DFT results

GaRe5 in Cmmm
functional: PBEsol
θD from the mean sound velocity: 279.8 K

AgScS2 in I-42d
functional: PBEsol
θD from the mean sound velocity: 177.7 K

Lu3AuO6 in P-1
functional: PBEsol
θD from the mean sound velocity: 369.8 K

InSe2 in P1
functional: HSE06
θD from the mean sound velocity: 130.9 K

Rh7Nb3 in C2/m
functional: PBEsol
θD from the mean sound velocity: 461.8 K

GaAuSe2 in P4_2/m
functional: PBEsol
θD from the mean sound velocity: 102.9 K

VP2 in C2/m
functional: PBEsol
θD from the mean sound velocity: 733.8 K

InLiNa2I4 in I4/mmm
functional: WC
θD from the mean sound velocity: 148.9 K

TaCsOBrF3 in P1
functional: r²SCAN+D3(BJ)
θD from the mean sound velocity: 138.3 K

Zn2CdMgSe4 in I-42m
functional: PBEsol
θD from the mean sound velocity: 233.8 K

RuTa5 in Cmmm
functional: PBEsol
θD from the mean sound velocity: 279.6 K

CuAuMg2 in P4/mmm
functional: PBEsol
θD from the mean sound velocity: 274.1 K

monoclinic disilver carbonate, at 8 GPa
functional: PBEsol
θD from the mean sound velocity: 284.8 K

BiGaSe2 in C2/c
functional: MACE-MPA-0 (machine-learned potential)
θD from the mean sound velocity: 150.1 K

PbGe4SiN8 in I-4
functional: r2SCAN
θD from the mean sound velocity: 534.1 K

AlInS2 in C2/c
functional: SG4
θD from the mean sound velocity: 205.2 K

SnSrSSe in Pmm2
functional: PBEsol
θD from the mean sound velocity: 235.5 K

Au3Pd in I4/mmm
functional: r2SCAN
θD from the mean sound velocity: 163.9 K

AgAuZr2 in P4/mmm
functional: PBEsol
θD from the mean sound velocity: 232.0 K

FeHf3 in Pnma
functional: MACE-MPA-0 (machine-learned potential)
θD from the mean sound velocity: 213.2 K

ZnPt5 in Cmmm
functional: PBEsol
θD from the mean sound velocity: 280.5 K

Ti2Nb2CN3 in P2/m
functional: PBEsol
θD from the mean sound velocity: 734.8 K

NbTa2 in I4/mmm
functional: PBEsol
θD from the mean sound velocity: 268.4 K

HfNb2Zr3GeSi2 in Amm2
functional: PET-MAD-S 1.6 (machine-learned potential)
θD from the mean sound velocity: 365.2 K